Computed values

When Ir₄As₄TeS₃ [R3] is calculated with r2SCAN meta-GGA, the volume of the unit cell (hexagonal axes) is 625.0 Å³, the number of atoms in the cell is 36 and the volume per atom is 17.36 Å³.

We ran r2SCAN+rVV10 on Bi₁₅MoAs₈S₁₂ [P3m1] and found that its cell volume is 937.1 Å³ and its number of formula units Z is 1.

We ran r2SCAN meta-GGA on U2NpZrN4 [P2/m] and found that its unit cell volume (8 atoms) is 112.7 Å³.

We ran HSE06 hybrid DFT on LuNbS4 [C2/c] and found that its volume of the unit cell (24 atoms) is 502.6 Å³.

We ran HSE06 hybrid DFT on AgCu2AsSe4 [I-42m] and found that its cell volume is 368.5 Å³ and its number of atoms in the cell is 16.

We ran PET-MAD-S 1.6 (machine-learned potential) on Pt₂CuZn [Fm3̄m] and found that its unit cell volume (16 atoms) is 221.0 Å³.

When Ra₂LaMoO₆ [Fm3̄m] is calculated with DFT (PBEsol), the cell volume is 642.6 Å³ and the number of atoms in the cell is 40.

When AlBN₂ [P4̄m2] is calculated with PET-OMAD-S (machine-learned potential), the cell volume is 32.26 Å³ and the number of formula units Z is 1.

We ran DFT (PBEsol) on MgCd₂ZnSe₄ [Amm2] and found that its unit-cell volume is 417.4 Å³ and its number of formula units Z is 2.

We ran DFT (PBE) on CaTaB₄ [P6/mmm] and found that its volume of the unit cell is 62.52 Å³, its number of formula units Z is 1 and its volume per atom is 10.42 Å³.

When Heusler HfPd2Sn [Fm-3m] is calculated with MACE-MPA-0 (machine-learned potential), the unit cell volume (16 atoms) is 287.7 Å³.

We ran PET-OMat-S+D3(BJ) (machine-learned potential) on Cd4Zn2S3Te3 [P3m1] and found that its unit cell volume (Z = 1) is 331.5 Å³ and its volume per atom is 27.63 Å³.

When Cs6AuCuO2 [P-6m2] is calculated with DFT (PBEsol), the cell volume (Z = 1) is 366.2 Å³.

When MgGa₂GeN₄ [Pmm2] is calculated with MACE-MPA-0+D3(BJ) (machine-learned potential), the cell volume is 93.63 Å³, the number of atoms in the cell is 8 and the volume per atom is 11.70 Å³.

We ran CHGNet 0.3.0 (machine-learned potential) on V₅MnFe₄ [P4/mmm] and found that its cell volume V is 119.5 Å³ and its number of atoms in the cell is 10.

We ran B1WC on Li₃PSe₄ (lithium tetraselenophosphate) [P4̄3m] and found that its cell volume V (Z = 1) is 245.9 Å³ and its volume per atom is 30.73 Å³.